compound & symmetry & method & result & lab value \\
\hline
CdCON2H4Cl2 & P-1, triclinic & r²SCAN+rVV10 & dNN(N–H) 1.01 Å; dNN(C–O) 1.27 Å; dNN(Cd–O) 2.24 Å; dNN(H–Cl) 2.36 Å & - \\
AgAlS2 & Pna21, orthorhombic & DFT-r2SCAN & convex hull distance ΔE_hull 0.0 meV atom⁻¹; atomisation energy per atom 4.00 eV/atom; density ρ 3.88 g/cm^3 & AgAlS2 (chalcopyrite, I-42d): density = 3.94 g/cm³ \\
Cr2GaC & P63/mmc, hexagonal & DFT-PBE & formation energy from the elements -0.14 eV/atom & - \\
InGaSb2O8 & P-1 & DFT-r2SCAN & volume 11.5 Å³ per atom & - \\